DFT results

compound	space group	method	number of 3d electrons per scandium atom in filled states	normalized first moment of the occupied Sc 3d projected density of states about E_F [eV]	number of 5d electrons per iridium atom in filled states	normalized first moment of the occupied Ir 5d projected density of states about E_F [eV]	number of 3d electrons per zinc atom in filled states	normalized first moment of the occupied Zn 3d projected density of states about E_F [eV]
Sc5IrZn4	#123	DFT-r2SCAN	2.1	-1.88	8.2	-3.15	9.9	-7.25